Calculated properties

Q: What does DFT-PBEsol give for FeLa2MgSe6 (space group #148)?
A: The volume of the conventional unit cell (hexagonal axes, Z = 3) is 674.2 Å³.

Task: estimate the DFT (LDA) result for SnPb2MgTe4 (space group #10).
Answer: cell volume V (Z = 1) 241.3 Å³

Q: What does DFT (r2SCAN) give for Nb6SrK2Cl18 (space group #148)?
A: The cell volume (hexagonal axes, Z = 3) is 1998 Å³.

Q: What does DFT (r2SCAN) give for TcFeSr2O6 (space group #12)?
A: The cell volume is 496.0 Å³, the number of atoms in the cell is 40 and the volume per atom is 12.40 Å³.

Task: estimate the MACE-MPA-0 (machine-learned potential) result for Al3PtLu2 (space group #166).
Answer: volume of the conventional unit cell (hexagonal axes, Z = 3) 335.9 Å³

Task: estimate the DFT-PBEsol result for ScTiCo2 (space group P4/mmm).
Answer: unit-cell volume (Z = 1) 54.81 Å³

Task: estimate the DFT (r2SCAN) result for sphalerite-type cadmium selenide.
Answer: cell volume V 231.3 Å³ and number of atoms in the cell 8

Q: What does DFT (r2SCAN) give for Sn2HfBa3S9 (space group #194)?
A: The unit cell volume (30 atoms) is 770.1 Å³ and the volume per atom is 25.67 Å³.

Task: estimate the DFT-PBEsol result for gallium(I) tetrachloroaluminate (GaAlCl4) (space group #14).
Answer: unit cell volume 634.5 Å³, number of atoms in the cell 24 and volume per atom 26.44 Å³

Task: estimate the hybrid DFT (HSE06) result for MoGe (space group #221).
Answer: cell volume V 29.61 Å³ and number of atoms in the cell 2

Task: estimate the DFT-PBEsol result for ZnCdS2 (space group #122).
Answer: cell volume 348.2 Å³ and number of formula units Z 4

Task: estimate the PET-OMat-S (machine-learned potential) result for Fe2V3 (space group #123).
Answer: unit cell volume 121.6 Å³, number of formula units Z 2 and volume per atom 12.16 Å³

Q: What does hybrid DFT (HSE06) give for ZnSiSbAs (space group #24)?
A: The cell volume V (Z = 4) is 392.8 Å³ and the volume per atom is 24.55 Å³.

Q: What does hybrid DFT (HSE06) give for BeAg2PbTe4 (space group I-42m)?
A: The unit-cell volume is 495.8 Å³ and the number of formula units Z is 2.

Task: estimate the WC result for Al2PtIrMg4 (space group #187).
Answer: unit cell volume 140.4 Å³, number of atoms in the cell 8 and volume per atom 17.55 Å³

Q: What does r2SCAN+rVV10 give for Ag3Br2Cl2 (space group #2)?
A: The unit cell volume (Z = 1) is 165.2 Å³ and the volume per atom is 23.60 Å³.